At the Boltzmann equation in the hybrid HSE06, with Ga's mass set to 27 level, Y₂GaTe (yttrium gallium telluride) [Cmcm, #63] (temperature: 300, mass of: Ga, mass: 27.0) (remark: without scattering by electrons; metallic, and in good metals electrons carry most of the heat; the lattice part leaves out scattering by electrons, so may be too high) shows an orientationally averaged κph at room temperature from the BTE with HSE06 force constants and an artificial mass for one element of 8.16 W/m-K, a largest eigenvalue of the κl tensor at room temperature (Peierls–Boltzmann equation, HSE06, mass of one species rescaled) of 10.49 W/m-K, a HSE06 Boltzmann-transport lattice thermal conductivity κl along the poorest-conducting direction at room temperature after mass substitution on one element of 3.96 W/m-K, a HSE06 BTE anisotropy factor of κ_lat (max/min over directions) at room temperature with the mass of one atomic species changed of 2.65, an average isotopically pure lattice thermal conductivity at room temperature (BTE, HSE06, atomic mass of one element changed) of 8.30 W/m-K and an a-axis lattice thermal conductivity at room temperature (BTE, HSE06, atomic mass of one element modified) of 10.49 W/m-K.